Computed values

Compound & Symmetry & System & Method & Nitrogen adsorption energy calculated with the RPBE functional [eV] \\
\hline
Al2Ru3Sc & Cmmm & (311) surface plane & RPBE & -0.97 \\